First-principles data

vdW-DF2 predicts that TiMoSe2Te2 in C2/m has a unit cell volume (24 atoms) of 658.0 Å³. DFT-PBEsol predicts that AlB2-type MoB2 has a volume of the unit cell of 25.87 Å³, a number of atoms in the cell of 3 and a volume per atom of 8.624 Å³. MS1 predicts that monoclinic Ba2SiS4 in P21/m, monoclinic has a unit cell volume (14 atoms) of 393.3 Å³. r²SCAN+rVV10 gives C12H22IPSi in P21 a cell volume V (74 atoms) of 756.3 Å³.